Simulation summary

rock-salt lithium fluoride
functional: r2SCAN+rVV10
static k value: 8.1
experiment: static permittivity = 9.27 (293 K, at 1 MHz)

orthorhombic N3 Ta1 Ti2 (Immm)
functional: DFT (PBEsol)
remark: without LO-TO splitting
maximum zone-center phonon frequency (no LO-TO splitting): 595 cm-1

half-Heusler CoMnTe
functional: DFT (r2SCAN)
ΔH$_{f}$: -0.15 eV/atom

Li2ZnGeS4 (Pc), holes
functional: HSE06+SOC
max. power factor/τ (Seebeck magnitude ≥ 100 μV/K, T = 300 K): 9.1 ×10¹⁰ W/(m K² s)

(10-1) triclinic Ga1 S2 surface (P-1), top layer S, then Ga, from the bulk band edges
functional: r2SCAN+rVV10
conduction band minimum below the vacuum level: 4.57 eV

tetragonal C2 Cu1 Na1 (P4/mmm), +1% biaxial strain parallel to (110)
functional: hybrid DFT (HSE06)
computed smallest valence-to-conduction band gap at the same k-point: 2.242 eV

cubic Al1 Mg1 Pt6 (Fm-3m)
functional: PET-OMat-S (machine-learned potential)
polycrystalline shear modulus in the Voigt-Reuss-Hill approximation: 68.00 GPa
E$_{Hill}$: 181.9 GPa
ω$_{max}$(Γ) of the simulation cell: 280.1 cm-1
mixing energy relative to Pt$_{3}$Al and Pt$_{3}$Mg in the I4/mcm structure: 1.863 meV/atom
Poisson's ratio (Hill): 0.338
longitudinal wave speed c$_{L}$ in a polycrystal: 4.088 km s⁻¹

hexagonal Cu1 Er3 S7 Sn1 (P6$_{3}$), vacant Sn site, growth conditions giving the lowest defect formation energy
functional: r2SCAN with HSE06 band edges
remark: further charges may be stable
formation energy E$_{f}$ of the defect with charge +2 for a Fermi level at the top of the valence band: 1.31 eV
formation energy E$_{f}$ of the defect with charge 0 for a Fermi level at the top of the valence band: 2.88 eV
formation energy E$_{f}$ of the defect with charge -2 for a Fermi level at the top of the valence band: 5.39 eV
formation energy E$_{f}$ of the defect with charge -3 for a Fermi level at the top of the valence band: 6.99 eV
formation energy E$_{f}$ of the defect with charge -4 for a Fermi level at the top of the valence band: 8.92 eV